Computed values

Calculations on Fe$_6$Mo$_2$P$_3$ in Pmmn with r2SCAN meta-GGA yield a magnetic moment of 13.39 μB per formula unit.
With PBEsol+SOC, we obtain for SnPt$_2$U$_2$ in P4/mbm (remark: other calculations of this phase find no net moment) a magnetic moment of 2.76 μB per formula unit.
Calculations on Fe$_3$Ge in Pm-3m with GGA-PBE yield a magnetic moment of 6.38 μB per formula unit.
With r2SCAN meta-GGA, we obtain for Al$_{15}$Ga$_{32}$SbO$_{72}$ in P3 a magnetic moment of 0.00 μB per formula unit.
Calculations on ScIn2(BO3)3 in C2/c with r2SCAN meta-GGA yield a magnetic moment of 0.00 μB per formula unit.
Calculations on TiYN in P-42$_1$m with r2SCAN meta-GGA (remark: the magnetic order is undecided) yield a magnetic moment of 0.20 μB per formula unit.
With rVV10, we obtain for rhenium(VI) fluoride in R-3 (remark: another spin order may be lower) a magnetic moment of 1.00 μB per formula unit.
With HSE06 hybrid DFT, we obtain for Zn$_3$H$_2$I$_4$ in Fdd2 a magnetic moment of 0.00 μB per formula unit.
With LDA (VWN), we obtain for NiMg$_2$Br$_6$ in C2/m (remark: other calculations of this phase find no net moment) a magnetic moment of 2.00 μB per formula unit.
Calculations on Cs10As2S8ICl3 in Cm with HSEsol yield a magnetic moment of 0.00 μB per formula unit.
With BEEF-vdW, we obtain for GaNbGe in Cmcm a magnetic moment of 0.00 μB per formula unit.
Calculations on Tb$_2$CH$_2$ in P-3m1 with r2SCAN meta-GGA (remark: 4f moments left out) yield a magnetic moment of 0.00 μB per formula unit.
With HSE06+D3, we obtain for stannous bromide in P-3m1 a magnetic moment of 0.00 μB per formula unit.
With HSE06 hybrid DFT, we obtain for Co5NiB2 in C2 (remark: another spin order may be lower) a magnetic moment of 8.95 μB per formula unit.
With r2SCAN meta-GGA, we obtain for CrMn3P4 in Pm a magnetic moment of 0.00 μB per formula unit.
With r2SCAN+rVV10, we obtain for NiCs$_2$I$_4$ in P4/mmm a magnetic moment of 0.00 μB per formula unit.